When BaLa5P6 (space group C2/m) is calculated with r2SCAN+rVV10, the interband ε2 (3 eV) is 5.2 and the interband ε2 (5 eV) is 6.8.
We ran r2SCAN meta-GGA on Nb7Au (space group P4/mmm, No. 123) and found that its interband ε2 (0.5 eV) is 106, its interband ε2 (0.75 eV) is 71, its interband ε2 (1 eV) is 60, its interband ε2 (1.25 eV) is 44, its interband ε2 (1.5 eV) is 36 and its interband ε2 (2 eV) is 29.
When LaNi2Ga2 (space group I4/mmm) is calculated with r2SCAN meta-GGA, the interband ε2 (0.5 eV) is 85, the interband ε2 (0.75 eV) is 38, the interband ε2 (1 eV) is 19, the interband ε2 (1.25 eV) is 11, the interband ε2 (1.5 eV) is 12 and the interband ε2 (2 eV) is 10.
We ran r2SCAN meta-GGA on ScMgAl2 (space group P4/mmm) and found that its interband ε2 (3 eV) is 14 and its interband ε2 (5 eV) is 10.
We ran r2SCAN meta-GGA on Mn2RhCu (space group Pmm2, No. 25) and found that its interband ε2 (3 eV) is 20 and its interband ε2 (5 eV) is 7.4.
When Sc5CuIn4 (space group P4/mmm, No. 123) is calculated with r2SCAN meta-GGA, the interband ε2 (0.5 eV) is 46, the interband ε2 (0.75 eV) is 31, the interband ε2 (1 eV) is 25, the interband ε2 (1.25 eV) is 21, the interband ε2 (1.5 eV) is 17 and the interband ε2 (2 eV) is 16.
When CaRu4Ge6 (space group I-42m, No. 121) is calculated with r2SCAN meta-GGA, the interband ε2 (0.5 eV) is 66, the interband ε2 (0.75 eV) is 24, the interband ε2 (1 eV) is 16, the interband ε2 (1.25 eV) is 15, the interband ε2 (1.5 eV) is 16 and the interband ε2 (2 eV) is 14.
We ran r2SCAN meta-GGA on Pd8Cu (space group I4/mmm, No. 139) and found that its interband ε2 (3 eV) is 9.2 and its interband ε2 (5 eV) is 5.3.
When ZrTi3Pd12 (space group P4/mmm) is calculated with r2SCAN meta-GGA, the interband ε2 (0.5 eV) is 14, the interband ε2 (0.75 eV) is 15, the interband ε2 (1 eV) is 22, the interband ε2 (1.25 eV) is 29, the interband ε2 (1.5 eV) is 46 and the interband ε2 (2 eV) is 52.
We ran r2SCAN meta-GGA on La3Ni2IrZn3 (space group P-62m, No. 189) and found that its interband ε2 (3 eV) is 13 and its interband ε2 (5 eV) is 7.1.
We ran r2SCAN meta-GGA on La2Ni2Ga (space group Immm) and found that its interband ε2 (3 eV) is 15 and its interband ε2 (5 eV) is 6.1.
When Ca2Mg3In (space group R-3m, No. 166) is calculated with r2SCAN meta-GGA, the interband ε2 (3 eV) is 6.6 and the interband ε2 (5 eV) is 3.2.
When HoAl3 (space group R-3m) is calculated with r2SCAN meta-GGA, the interband ε2 (3 eV) is 22 and the interband ε2 (5 eV) is 7.7.
We ran r2SCAN+rVV10 on AgTe3 (space group I4/mmm, No. 139) and found that its interband ε2 (3 eV) is 5.6 and its interband ε2 (5 eV) is 3.5.
We ran r2SCAN meta-GGA on SrMgAg (space group Pnma, No. 62) and found that its interband ε2 (0.5 eV) is 83, its interband ε2 (0.75 eV) is 56, its interband ε2 (1 eV) is 31, its interband ε2 (1.25 eV) is 26, its interband ε2 (1.5 eV) is 23 and its interband ε2 (2 eV) is 10.
When Sc3Zn11 (space group Immm, No. 71) is calculated with r2SCAN meta-GGA, the interband ε2 (3 eV) is 12 and the interband ε2 (5 eV) is 8.6.
We ran r2SCAN meta-GGA on SrAg7Zn5 (space group Imm2, No. 44) and found that its interband ε2 (3 eV) is 4.3 and its interband ε2 (5 eV) is 4.4.
When Y4Pd3Ge (space group Pmm2, No. 25) is calculated with r2SCAN meta-GGA, the interband ε2 (3 eV) is 9.3 and the interband ε2 (5 eV) is 7.3.
When MgRu2Sb2 (space group I4/mmm, No. 139) is calculated with r2SCAN meta-GGA, the interband ε2 (0.5 eV) is 18, the interband ε2 (0.75 eV) is 19, the interband ε2 (1 eV) is 17, the interband ε2 (1.25 eV) is 13, the interband ε2 (1.5 eV) is 15 and the interband ε2 (2 eV) is 19.
We ran r2SCAN meta-GGA on SrCuGaSi2 (space group I-4m2, No. 119) and found that its interband ε2 (0.5 eV) is 55, its interband ε2 (0.75 eV) is 25, its interband ε2 (1 eV) is 13, its interband ε2 (1.25 eV) is 11, its interband ε2 (1.5 eV) is 14 and its interband ε2 (2 eV) is 18.
We ran r2SCAN+rVV10 on Sc4SnTe4 (space group C2/m) and found that its interband ε2 (3 eV) is 11 and its interband ε2 (5 eV) is 7.2.
When SrMg5In7 (space group Imm2, No. 44) is calculated with r2SCAN meta-GGA, the interband ε2 (3 eV) is 8.7 and the interband ε2 (5 eV) is 1.7.
We ran r2SCAN meta-GGA on Ca5Cu2Cd (space group I4/mcm, No. 140) and found that its interband ε2 (0.5 eV) is 70, its interband ε2 (0.75 eV) is 44, its interband ε2 (1 eV) is 39, its interband ε2 (1.25 eV) is 21, its interband ε2 (1.5 eV) is 14 and its interband ε2 (2 eV) is 7.5.
When Sr2Au5Al3 (space group Ibam) is calculated with r2SCAN meta-GGA, the interband ε2 (0.5 eV) is 130, the interband ε2 (0.75 eV) is 71, the interband ε2 (1 eV) is 41, the interband ε2 (1.25 eV) is 27, the interband ε2 (1.5 eV) is 23 and the interband ε2 (2 eV) is 14.